First-principles data

Pb₄RhCs₃ [P4/mmm] by r2SCAN meta-GGA → volume of the unit cell 807.7 Å³, number of atoms in the cell 16
A15 IrNb₃ by revTPSS → volume of the unit cell 134.5 Å³, number of atoms in the cell 8, volume per atom 16.81 Å³
CdNa₂H₄ [Ama2] by r2SCAN meta-GGA → volume of the unit cell (28 atoms) 399.0 Å³
RhIr2Pt6 [Fmmm] by r2SCAN meta-GGA → volume of the unit cell 537.8 Å³, number of formula units Z 4, volume per atom 14.94 Å³
B2 ZnY by DFT (PBE) → volume of the unit cell 45.86 Å³, number of formula units Z 1, volume per atom 22.93 Å³
Ca(OCN)2 [Immm] by rev-vdW-DF2 → volume of the unit cell 185.9 Å³, number of formula units Z 2, volume per atom 13.28 Å³
RbKP2F8 [C2] by r2SCAN meta-GGA → volume of the unit cell 412.3 Å³, number of formula units Z 2, volume per atom 17.18 Å³
MgCo4Ge6 [I-42m] by PET-OMat-S (machine-learned potential) → volume of the unit cell (Z = 2) 330.4 Å³
Lu₂O₄ [C2/m] by r2SCAN meta-GGA → volume of the unit cell (12 atoms) 145.2 Å³
Nd3Rh7Sb4 [C2/m] by r2SCAN meta-GGA → volume of the unit cell 553.8 Å³, number of formula units Z 2, volume per atom 19.78 Å³
In₆NiMgSr₂ [P3̄m1] by r2SCAN meta-GGA → volume of the unit cell (Z = 1) 263.3 Å³
Pb4SSe2Te [R3m] by rev-vdW-DF2 → volume of the unit cell (hexagonal axes) 945.5 Å³, number of formula units Z 3
dizirconium silicide (Zr₂Si) [P6̄2m] by r2SCAN meta-GGA → volume of the unit cell 178.5 Å³, number of atoms in the cell 9
Al4TeSeS2 [P3m1] by r²SCAN+D4 → volume of the unit cell 199.0 Å³, number of formula units Z 1
Cu₄Pd₈La [I4/mmm] by r2SCAN meta-GGA → volume of the unit cell (26 atoms) 395.7 Å³
Ni3RuPt2 [C2/m] by r2SCAN meta-GGA → volume of the unit cell 156.2 Å³, number of formula units Z 2
Pb₂LiSe₆ [I4/mcm] by r²SCAN+rVV10 → volume of the unit cell (Z = 4) 896.0 Å³, volume per atom 24.89 Å³
GeReSeS2 [P21/c] by vdW-DF-cx → volume of the unit cell (Z = 8) 784.8 Å³, volume per atom 19.62 Å³
ZnBeI₃Br [P1] by r²SCAN+D3(BJ) → volume of the unit cell 210.2 Å³, number of formula units Z 1, volume per atom 35.04 Å³
Ir₄ErSr [F4̄3m] by PET-OMat-S (machine-learned potential) → volume of the unit cell (Z = 4) 446.5 Å³
NbV8Mo [C2/m] by DFT (PBEsol) → volume of the unit cell (20 atoms) 272.9 Å³, volume per atom 13.65 Å³
TaAlK₄Cl₁₂ [R3̄m] by DFT (PBEsol) → volume of the unit cell (hexagonal axes, 54 atoms) 1455 Å³
TaAgF₈ [Cmmm] by r²SCAN+rVV10 → volume of the unit cell 260.6 Å³, number of formula units Z 2
rocksalt lanthanum monotelluride by revPBE → volume of the unit cell (Z = 4) 278.3 Å³